According to r²SCAN+rVV10, ClCs3I2 in P-3m1, No. 164 has a nearest neighbours (Cs–Cl) of 3.51 Å and a nearest neighbours (Cs–I) of 3.81 Å. At the r²SCAN+rVV10 level, K3AsS4 in Pnma shows a nearest neighbours (As–S) of 2.17 Å and a nearest neighbours (K–S) of 3.09 Å. At the r²SCAN+rVV10 level, HgZrSe2 in R-3m shows a nearest neighbours (Zr–Se) of 2.69 Å and a nearest neighbours (Hg–Se) of 3.55 Å. At the r²SCAN+rVV10 level, RaClF in P4/nmm shows a nearest neighbours (Ra–F) of 2.72 Å and a nearest neighbours (Ra–Cl) of 3.28 Å. According to r²SCAN+rVV10, C12H7BrN2O2S in P-1, No. 2 has a nearest neighbours (C–H) of 1.08 Å, a nearest neighbours (C–O) of 1.21 Å, a nearest neighbours (C–N) of 1.30 Å, a nearest neighbours (C–C) of 1.37 Å, a nearest neighbours (C–S) of 1.72 Å and a nearest neighbours (C–Br) of 1.87 Å. At the DFT (r2SCAN) level, Ni7Cu4Zn in P-1 shows a nearest neighbours (Ni–Ni) of 2.46 Å, a nearest neighbours (Cu–Cu) of 2.48 Å, a nearest neighbours (Ni–Cu) of 2.48 Å and a nearest neighbours (Ni–Zn) of 2.48 Å. At the DFT (r2SCAN) level, Cu4Ge4Nd3 in Immm, No. 71 shows a nearest neighbours (Cu–Cu) of 2.47 Å, a nearest neighbours (Cu–Ge) of 2.51 Å and a nearest neighbours (Nd–Ge) of 3.01 Å. At the DFT (r2SCAN) level, F6PdRh in R-3, No. 148 shows a nearest neighbours (Rh–F) of 1.96 Å and a nearest neighbours (Pd–F) of 2.06 Å. At the DFT (r2SCAN) level, CuNi2 in Cmcm, No. 63 shows a nearest neighbours (Ni–Ni) of 2.45 Å and a nearest neighbours (Ni–Cu) of 2.47 Å.